Simulation summary

[r²SCAN+rVV10 with HSE06 band edges] Br4 Cu1 Li2 Na1 in I-42m, #121, Li on the Cu site, Δμ from equilibrium with the host's decomposition products (remark: Its formation energy is below zero at every Fermi level, so either the crystal takes up this defect in bulk, or a competing phase that would limit it isn't listed): formation energy with Fermi level at valence band top (charge 0) = -0.12 eV
[r2SCAN] CaLaN4 in P4/mmm: largest atomic moment = 0.19 μB, magnetisation = 0.00 T, size of the spin polarisation at Fermi level = 0.00 %, lead of parallel spins over the best other order = -8 meV per magnetic atom
[r2SCAN] Al3 Hf1 Ir2 in Pmc2_1, #26: colour CIELAB (L*) = 73, colour CIELAB (a*) = 0.00, colour CIELAB (b*) = -1, colour CIELAB (C*) = 1
[r²SCAN+U] SrMnO4 in P21/c: elastic constant (C44) = 24.9 GPa, elastic constant (C55) = 19.7 GPa, elastic constant (C66) = 23.0 GPa, elastic constant (C15) = -1.0 GPa, elastic constant (C25) = -7.6 GPa, elastic constant (C35) = -5.4 GPa
[r2SCAN] Ag1 Mn2 Pt9 in P4/mmm, #123: nearest neighbours (Mn–Pt) = 2.74 Å, nearest neighbours (Pt–Pt) = 2.75 Å, nearest neighbours (Pt–Ag) = 2.78 Å
[r2SCAN] Ba2ZnTeO6 in R-3m: percent change of axes for 1 percent of volume (a) = 0.35, percent change of axes for 1 percent of volume (c) = 0.30
[r²SCAN with HSE06 band edges] O6 W1 Y2 in P2_12_12_1, #19, Cl at the O position, site 4a: 0.18 0.64 0.82 (remark: further charges may be stable): unpaired electrons (charge +1) = 0.00, unpaired electrons (charge 0) = 1
[r2SCAN] Ag4 Sr1 Y3 in P4/mmm, #123: mean Bader charge (Sr) = 1.26 e, mean Bader charge (Y) = 1.58 e, mean Bader charge (Ag) = -1.50 e